Calculated properties

Task: estimate the r²SCAN+rVV10 with HSE06 band edges result for the hexagonal WC (11-20)/orthorhombic Ca2Sn (100) interface (remark: this method failed a lab check: a barrier's change between two metals on one substrate).
Answer: Schottky barrier height for electrons 0.28 eV and Schottky barrier height for holes 0.10 eV

Task: estimate the r²SCAN with HSE06 band edges result for the interface between NiBi2 and 6H-SiC (000-1) (remark: this method failed its lab check).
Answer: Schottky barrier height for electrons 1.19 eV and Schottky barrier height for holes 1.72 eV

Task: estimate the r²SCAN with hybrid band edges result for a-GaLuO3/4H-SiC (remark: a learned potential made the glass; this method failed a lab check: barrier for electrons).
Answer: CBO (GaLuO3 − 4H-SiC) -0.386 eV

Q: What does r²SCAN+rVV10 with HSE06 band edges give for I4/mmm Pt2Si(112) on R3m BaTiO3(11-20) (remark: this method failed a lab check: a barrier's change between two metals on one substrate)?
A: The Schottky barrier height for electrons is 0.19 eV and the Schottky barrier height for holes is 3.48 eV.

Q: What does r²SCAN with HSE06 band edges give for the interface between Y2C and AlGaN2 (10-10) (remark: this method failed its lab check)?
A: The Schottky barrier height for electrons is 2.90 eV and the Schottky barrier height for holes is 1.28 eV.

Task: estimate the r²SCAN+rVV10 with HSE06 band edges result for the fcc Cu (111)/orthorhombic PdF4 (110) interface (remark: this method failed a lab check: a barrier's change between two metals on one substrate).
Answer: Schottky barrier height for electrons 0.817 eV and Schottky barrier height for holes 2.14 eV

Task: estimate the r²SCAN with HSE06 band edges result for the interface between IrGa and AlN (000-1) (remark: this method failed its lab check).
Answer: Schottky barrier height for electrons 2.87 eV and Schottky barrier height for holes 2.73 eV

Q: What does r²SCAN with HSE06 band edges give for the interface between HfSi and Ga2AsSb (110) (remark: this method failed a lab check: a barrier's change between two contacts on one III–V crystal; this method failed a lab check: a barrier's change between two nitrides or other such compounds on Si or Ge)?
A: The Schottky barrier height for electrons is 0.03 eV and the Schottky barrier height for holes is 0.38 eV.

Task: estimate the r²SCAN with HSE06 band edges result for RhGe on CdSe(000-1) (remark: this method failed a lab check: a barrier's change between two contacts on one III–V crystal; this method failed a lab check: a barrier's change between two nitrides or other such compounds on Si or Ge).
Answer: Schottky barrier height for electrons 0.347 eV and Schottky barrier height for holes 1.07 eV

Q: What does r²SCAN with hybrid band edges give for amorphous Zr0.8Al0.2O1.16N0.5 on GaN (remark: a learned potential made the glass; this method failed a lab check: barrier for electrons)?
A: The CBO (Zr0.8Al0.2O1.16N0.5 − GaN) is 0.743 eV.

Task: estimate the r²SCAN with HSE06 band edges result for ZrIr3 on AlGaSb2(001) (remark: this method failed its lab check).
Answer: Schottky barrier height for electrons 0.41 eV and Schottky barrier height for holes 0.44 eV

Q: What does r²SCAN with HSE06 band edges give for the interface between Ta and CdS (000-1) (remark: this method failed a lab check: a barrier's change between two contacts on one III–V crystal; this method failed a lab check: a barrier's change between two nitrides or other such compounds on Si or Ge)?
A: The Schottky barrier height for electrons is 0.03 eV and the Schottky barrier height for holes is 2.13 eV.